With r2SCAN+U, we obtain for orthorhombic gallium ferrite(100) (outermost layer 3 O, subsurface Fe2Ga2O3, from the bulk band edges) a VBM depth below vacuum of 7.22 eV.
With LDA, we obtain for the (110) facet of silicon (Si) (P2_1/m, No. 11) (H-terminated 9.7 Å slab) a VBM depth below vacuum of 4.85 eV.
Calculations on the (100) surface of Ba2YTaO6 (Fm-3m) (ending in O over 2 Ba, from the bulk band edges) with r2SCAN yield a VBM depth below vacuum of 4.32 eV.
Calculations on Li2Ta4O11(11-20) (R-3c, No. 167) with r2SCAN+rVV10 yield a VBM depth below vacuum of 6.98 eV.
Calculations on Sr2YGaS5(010) (Cmc2_1, No. 36) (outermost layer S, subsurface S, from the bulk band edges) with r2SCAN yield a VBM depth below vacuum of 6.79 eV.
Calculations on TlYTe4(110) (P4/mcc, No. 124) with r2SCAN+rVV10 yield a VBM depth below vacuum of 4.96 eV.
Calculations on NaEu(C2O4)(SO3)·3H2O(110) (P-1, No. 2) (outermost layer O (out of OH2), subsurface H, OS, O, 2 H (out of OH2) and H, from the bulk band edges) with r2SCAN+rVV10 yield a VBM depth below vacuum of 6.09 eV.
Calculations on Bi6TeO12(21-34) (R-3, No. 148) (outermost layer 2 O, subsurface 2 O and Bi6TeO4, from the bulk band edges) with r2SCAN yield a VBM depth below vacuum of 6.00 eV.
Calculations on an atomically thin sheet of BiRhBr6 (C2, No. 5) (3-layer stack) with r2SCAN+rVV10 yield a VBM depth below vacuum of 6.52 eV.
With r2SCAN, we obtain for Ca4SiN4(001) (P2_1/c, No. 14) a VBM depth below vacuum of 2.02 eV.
With HSE06, we obtain for the (131) surface of BaSr5Te6 (C2/m) (ending in BaSr5Te6 over BaSr5Te6, from the bulk band edges) a VBM depth below vacuum of 4.85 eV.
Calculations on OI-hafnia(211) with r2SCAN yield a VBM depth below vacuum of 7.05 eV.
Calculations on BaAg2SiS4(001) (I222, No. 23) (outermost layer Ag, subsurface 2 S, from the bulk band edges) with r2SCAN yield a VBM depth below vacuum of 4.78 eV.
With HSE06, we obtain for Mg2SeS(10-10) (P3m1, No. 156) (outermost layer MgSe, subsurface MgS, from the bulk band edges) a VBM depth below vacuum of 7.15 eV.
With optB88-vdW, we obtain for the (010) surface of BaAgBiS3 (P21/m) (8.2 Å film) a VBM depth below vacuum of 4.88 eV.
Calculations on NdCuTe2(11-1) (P2_1/c, No. 14) with r2SCAN+rVV10 (remark: 4f levels left out) yield a VBM depth below vacuum of 4.96 eV.
With HSE06, we obtain for Bi4MgO8(001) (P-1, No. 2) (outermost layer half a layer of Bi, subsurface Bi and O, from the bulk band edges) a VBM depth below vacuum of 5.00 eV.
Calculations on Ti2SnO6(110) (P4_2/mnm, No. 136) with r2SCAN yield a VBM depth below vacuum of 7.85 eV.
Calculations on Ca3FeN3(010) (Cmcm, No. 63) (t_film = 9.9 Å) with r2SCAN yield a VBM depth below vacuum of 2.06 eV.
Calculations on Mn2TiO6(0001) (P-31m, No. 162) (outermost layer half a layer of Ti, subsurface 3 O, from the bulk band edges) with r2SCAN+U yield a VBM depth below vacuum of 8.62 eV.
With r2SCAN, we obtain for CaTiGeO5(100) (C2/c, No. 15) a VBM depth below vacuum of 6.91 eV.
With HSE06, we obtain for NiMnIn2O6(010) (P2_1/c, No. 14) (outermost layer O, subsurface O and InO, from the bulk band edges) a VBM depth below vacuum of 7.04 eV.
With r2SCAN, we obtain for the (001) surface of CaP4O11 (P21/c) (ending in half a plane of O over half a plane of O and 2 O, from the bulk band edges) a VBM depth below vacuum of 8.91 eV.
With r2SCAN, we obtain for BeHg2Te3(100) (Cmc2_1, No. 36) (t_film = 19.6 Å) a VBM depth below vacuum of 5.16 eV.
Calculations on GeNTe(001) (C2/m, No. 12) (outermost layer Te, subsurface Ge, from the bulk band edges) with HSE06 yield a VBM depth below vacuum of 4.24 eV.
Calculations on Ag3Rh(PO4)2(110) (C2/m, No. 12) (outermost layer AgO (out of AgPO), subsurface P (out of AgPO) and 2 O, from the bulk band edges) with HSE06 yield a VBM depth below vacuum of 7.00 eV.
With rev-vdW-DF2, we obtain for the (110) facet of titanium(II) sulfide (TiS) (I4_1md, No. 109) (t_film = 11.3 Å) a VBM depth below vacuum of 3.52 eV.
Calculations on Na3VOS3(100) (Cmc2_1, No. 36) (outermost layer Na, subsurface S, from the bulk band edges) with r2SCAN yield a VBM depth below vacuum of 5.61 eV.
Calculations on the (10-10) facet of beryllium selenide (BeSe) (P6_3/mmc, No. 194) (outermost layer Se, subsurface 2 Be, from the bulk band edges) with r2SCAN yield a VBM depth below vacuum of 5.75 eV.
With r2SCAN+rVV10, we obtain for LiBa2BiO(101) (P4/mmm, No. 123) a VBM depth below vacuum of 2.45 eV.
Calculations on CsMgInAs2(010) (C2/m, No. 12) (t_film = 8.8 Å) with r2SCAN yield a VBM depth below vacuum of 3.77 eV.
Calculations on CsLaTe2(11-20) (R3m, No. 160) (t_film = 7.0 Å) with SG4 yield a VBM depth below vacuum of 3.83 eV.